Calculated properties

HSE06+SOC run on GaAl4Sb5 (Imm2), electrons finished: (S²σ/τ)_max at T = 300 K = 19 ×10¹⁰ W/(m K² s), (S²σ/τ)_max at T = 600 K = 58 ×10¹⁰ W/(m K² s), (S²σ/τ)_max at T = 900 K = 98 ×10¹⁰ W/(m K² s)
r²SCAN+SOC run on 2H-WSe2, conduction-band electrons (remark: The undoped crystal's own electrons and holes change the coefficient by 10 μV/K or more up to 10¹⁸ per cm³ at 900 K, and the second set's often at heavier doping and lower temperature too. Those values hang on the gap, and on giving electrons and holes the same relaxation time. r2SCAN usually makes a gap too narrow. HSE06 gives these bands a gap of 1.40 eV) finished: (S²σ/τ)_max at T = 300 K = 18 ×10¹⁰ W/(m K² s), (S²σ/τ)_max at T = 600 K = 51 ×10¹⁰ W/(m K² s), (S²σ/τ)_max at T = 900 K = 83 ×10¹⁰ W/(m K² s)
HSE06+SOC run on K2NaGaAs2 (Ibam), holes finished: (S²σ/τ)_max at T = 300 K = 6.4 ×10¹⁰ W/(m K² s), (S²σ/τ)_max at T = 600 K = 16 ×10¹⁰ W/(m K² s), (S²σ/τ)_max at T = 900 K = 23 ×10¹⁰ W/(m K² s)
HSE06+SOC run on KBiP2S6 (P21), holes finished: (S²σ/τ)_max at T = 300 K = 8.3 ×10¹⁰ W/(m K² s), (S²σ/τ)_max at T = 600 K = 11 ×10¹⁰ W/(m K² s), (S²σ/τ)_max at T = 900 K = 12 ×10¹⁰ W/(m K² s)
r²SCAN+SOC run on cubic NaClO3, holes (remark: The holes are so heavy that they may hop rather than move in bands, which the calculation assumes) finished: (S²σ/τ)_max at T = 300 K = 13 ×10¹⁰ W/(m K² s), (S²σ/τ)_max at T = 600 K = 11 ×10¹⁰ W/(m K² s), (S²σ/τ)_max at T = 900 K = 9.3 ×10¹⁰ W/(m K² s)
r²SCAN+SOC run on In2TiO5 (Cmcm), holes finished: (S²σ/τ)_max at T = 300 K = 16 ×10¹⁰ W/(m K² s), (S²σ/τ)_max at T = 600 K = 28 ×10¹⁰ W/(m K² s), (S²σ/τ)_max at T = 900 K = 35 ×10¹⁰ W/(m K² s)
r²SCAN+SOC run on Ba4OCl6 (P63mc), conduction-band electrons finished: (S²σ/τ)_max at T = 300 K = 8.8 ×10¹⁰ W/(m K² s), (S²σ/τ)_max at T = 600 K = 22 ×10¹⁰ W/(m K² s), (S²σ/τ)_max at T = 900 K = 30 ×10¹⁰ W/(m K² s)
r²SCAN+SOC run on LaScO2S (P4mm), holes finished: peak thermoelectric power factor per relaxation time at 300 K for a thermopower magnitude of 100 μV/K or more = 7.6 ×10¹⁰ W/(m K² s)
r²SCAN+SOC run on ScGaO3 (P63cm), conduction-band electrons finished: (S²σ/τ)_max at T = 300 K = 2.6 ×10¹⁰ W/(m K² s), (S²σ/τ)_max at T = 900 K = 14 ×10¹⁰ W/(m K² s)
r²SCAN+SOC run on Rb2Sr(SeO4)2 (R-3m), holes (remark: The holes are so heavy that they may hop rather than move in bands, which the calculation assumes) finished: (S²σ/τ)_max at T = 300 K = 12 ×10¹⁰ W/(m K² s), (S²σ/τ)_max at T = 600 K = 15 ×10¹⁰ W/(m K² s), (S²σ/τ)_max at T = 900 K = 15 ×10¹⁰ W/(m K² s)
r²SCAN+SOC run on vysotskite (PdS) (P42/m), holes (remark: The undoped crystal's own electrons and holes change the coefficient by 10 μV/K or more up to 10¹⁹ per cm³ at 300 K, up to 10²⁰ at 600 K and up to 10²¹ at 900 K, and the second set's often at heavier doping and lower temperature too. Those values, of which some even have their sign reversed, hang on the gap, and on giving electrons and holes the same relaxation time. r2SCAN usually makes a gap too narrow. HSE06 gives these bands a gap of 0.87 eV) finished: (S²σ/τ)_max at T = 300 K = 23 ×10¹⁰ W/(m K² s), (S²σ/τ)_max at T = 600 K = 34 ×10¹⁰ W/(m K² s), (S²σ/τ)_max at T = 900 K = 28 ×10¹⁰ W/(m K² s)
HSE06+SOC run on Cs2PdH4 (P42/mnm), conduction-band electrons finished: (S²σ/τ)_max at T = 300 K = 9.6 ×10¹⁰ W/(m K² s), (S²σ/τ)_max at T = 600 K = 25 ×10¹⁰ W/(m K² s), (S²σ/τ)_max at T = 900 K = 37 ×10¹⁰ W/(m K² s)
r²SCAN+SOC run on ordered Ba1.5Sr0.5MgSi2O7 (Cm), conduction-band electrons finished: (S²σ/τ)_max at T = 300 K = 2.9 ×10¹⁰ W/(m K² s), (S²σ/τ)_max at T = 600 K = 7.8 ×10¹⁰ W/(m K² s), (S²σ/τ)_max at T = 900 K = 14 ×10¹⁰ W/(m K² s)
HSE06+SOC run on Sr3Al2P4 (C2/c), conduction-band electrons finished: (S²σ/τ)_max at T = 300 K = 11 ×10¹⁰ W/(m K² s), (S²σ/τ)_max at T = 600 K = 26 ×10¹⁰ W/(m K² s), (S²σ/τ)_max at T = 900 K = 38 ×10¹⁰ W/(m K² s)
HSE06 run on rock-salt TbP, conduction-band electrons finished: (S²σ/τ)_max at T = 300 K = 2.9 ×10¹⁰ W/(m K² s), (S²σ/τ)_max at T = 600 K = 10 ×10¹⁰ W/(m K² s), (S²σ/τ)_max at T = 900 K = 20 ×10¹⁰ W/(m K² s)
HSE06+SOC run on ZnTe (P6422), conduction-band electrons finished: peak thermoelectric power factor per relaxation time at 300 K for a thermopower magnitude of 100 μV/K or more = 5.8 ×10¹⁰ W/(m K² s), peak thermoelectric power factor per relaxation time at 900 K for a thermopower magnitude of 100 μV/K or more = 48 ×10¹⁰ W/(m K² s)
r²SCAN+SOC run on Sr2NbN3 (C2/c), conduction-band electrons finished: (S²σ/τ)_max at T = 300 K = 18 ×10¹⁰ W/(m K² s), (S²σ/τ)_max at T = 600 K = 26 ×10¹⁰ W/(m K² s), (S²σ/τ)_max at T = 900 K = 32 ×10¹⁰ W/(m K² s)
HSE06+SOC run on ordered Sn0.5Ge0.5Te (R3m), holes finished: peak thermoelectric power factor per relaxation time at 600 K for a thermopower magnitude of 100 μV/K or more = 8.5 ×10¹⁰ W/(m K² s), peak thermoelectric power factor per relaxation time at 900 K for a thermopower magnitude of 100 μV/K or more = 19 ×10¹⁰ W/(m K² s)
r²SCAN+SOC run on SmCuP2 (I4/mmm), electrons (remark: The undoped crystal's own electrons and holes change the coefficient by 10 μV/K or more up to 10²¹ per cm³ at 300 K, up to 10²¹ at 600 K and up to 10²¹ at 900 K, and the second set's often at heavier doping and lower temperature too. Those values, of which some even have their sign reversed, hang on the overlap, and on giving electrons and holes the same relaxation time. r2SCAN can close a real gap. In the DFT code and without spin-orbit coupling, HSE06 gives these bands no gap) finished: (S²σ/τ)_max at T = 300 K = 0.023 ×10¹⁰ W/(m K² s), (S²σ/τ)_max at T = 600 K = 1.2 ×10¹⁰ W/(m K² s), (S²σ/τ)_max at T = 900 K = 3.8 ×10¹⁰ W/(m K² s)
HSE06+SOC run on CdSnAsP (I212121), electrons finished: (S²σ/τ)_max at T = 300 K = 0.91 ×10¹⁰ W/(m K² s), (S²σ/τ)_max at T = 600 K = 2.5 ×10¹⁰ W/(m K² s), (S²σ/τ)_max at T = 900 K = 4.9 ×10¹⁰ W/(m K² s)
HSE06+SOC run on Cu2MgSiSe2S2 (C2), holes finished: peak thermoelectric power factor per relaxation time at 300 K for a thermopower magnitude of 100 μV/K or more = 18 ×10¹⁰ W/(m K² s)
HSE06+SOC run on Ag3AsS4 (P-43n), electrons finished: peak thermoelectric power factor per relaxation time at 300 K for a thermopower magnitude of 100 μV/K or more = 1.9 ×10¹⁰ W/(m K² s), peak thermoelectric power factor per relaxation time at 600 K for a thermopower magnitude of 100 μV/K or more = 5.3 ×10¹⁰ W/(m K² s)
HSE06+SOC run on Sr2MgBiSb (Cmc21), holes finished: (S²σ/τ)_max at T = 300 K = 6.1 ×10¹⁰ W/(m K² s), (S²σ/τ)_max at T = 600 K = 15 ×10¹⁰ W/(m K² s), (S²σ/τ)_max at T = 900 K = 22 ×10¹⁰ W/(m K² s)
r²SCAN+SOC run on wurtzite GaP (P63mc), holes finished: peak thermoelectric power factor per relaxation time at 600 K for a thermopower magnitude of 100 μV/K or more = 21 ×10¹⁰ W/(m K² s)
r²SCAN+SOC run on La6WO12 (R-3), holes (remark: The holes are so heavy that they may hop rather than move in bands, which the calculation assumes) finished: (S²σ/τ)_max at T = 300 K = 16 ×10¹⁰ W/(m K² s), (S²σ/τ)_max at T = 600 K = 16 ×10¹⁰ W/(m K² s), (S²σ/τ)_max at T = 900 K = 14 ×10¹⁰ W/(m K² s)
r²SCAN+SOC run on ZnMoTeO6 (P21212), conduction-band electrons finished: (S²σ/τ)_max at T = 300 K = 14 ×10¹⁰ W/(m K² s), (S²σ/τ)_max at T = 600 K = 34 ×10¹⁰ W/(m K² s), (S²σ/τ)_max at T = 900 K = 44 ×10¹⁰ W/(m K² s)
r²SCAN+SOC run on CdV2O6 (C2/m), conduction-band electrons finished: (S²σ/τ)_max at T = 300 K = 13 ×10¹⁰ W/(m K² s), (S²σ/τ)_max at T = 600 K = 24 ×10¹⁰ W/(m K² s), (S²σ/τ)_max at T = 900 K = 28 ×10¹⁰ W/(m K² s)
r²SCAN+SOC run on BaSeO4 (Pnma), conduction-band electrons finished: (S²σ/τ)_max at T = 300 K = 3.0 ×10¹⁰ W/(m K² s), (S²σ/τ)_max at T = 600 K = 8.1 ×10¹⁰ W/(m K² s), (S²σ/τ)_max at T = 900 K = 14 ×10¹⁰ W/(m K² s)
r²SCAN+SOC run on KSb2 (C2/m), electrons (remark: The undoped crystal's own electrons and holes change the coefficient by 10 μV/K or more up to 10¹⁸ per cm³ at 600 K and up to 10¹⁹ at 900 K, and the second set's often at heavier doping and lower temperature too. Those values hang on the gap, and on giving electrons and holes the same relaxation time. r2SCAN usually makes a gap too narrow. HSE06 gives these bands a gap of 0.64 eV) finished: peak thermoelectric power factor per relaxation time at 300 K for a thermopower magnitude of 100 μV/K or more = 3.8 ×10¹⁰ W/(m K² s), peak thermoelectric power factor per relaxation time at 600 K for a thermopower magnitude of 100 μV/K or more = 25 ×10¹⁰ W/(m K² s)
HSE06+SOC run on Ag2CuAsO4 (P1), holes finished: (S²σ/τ)_max at T = 300 K = 11 ×10¹⁰ W/(m K² s), (S²σ/τ)_max at T = 600 K = 22 ×10¹⁰ W/(m K² s), (S²σ/τ)_max at T = 900 K = 26 ×10¹⁰ W/(m K² s)
HSE06+SOC run on YOF (Fddd), conduction-band electrons finished: (S²σ/τ)_max at T = 300 K = 3.0 ×10¹⁰ W/(m K² s), (S²σ/τ)_max at T = 600 K = 8.4 ×10¹⁰ W/(m K² s), (S²σ/τ)_max at T = 900 K = 15 ×10¹⁰ W/(m K² s)
HSE06+SOC run on BaSb2Xe5F22 (Fmmm), holes (remark: The holes are so heavy that they may hop rather than move in bands, which the calculation assumes) finished: (S²σ/τ)_max at T = 300 K = 2.9 ×10¹⁰ W/(m K² s), (S²σ/τ)_max at T = 600 K = 2.0 ×10¹⁰ W/(m K² s), (S²σ/τ)_max at T = 900 K = 1.5 ×10¹⁰ W/(m K² s)